Calculated properties

anisotropic Eliashberg theory in r²SCAN predicts that Al$_2$NiNb$_5$ (I4/mcm) (spin-orbit: if heavy) has a superconducting transition temperature from anisotropic Eliashberg theory in r2SCAN, including any correction for spin-orbit coupling of 1.8 K.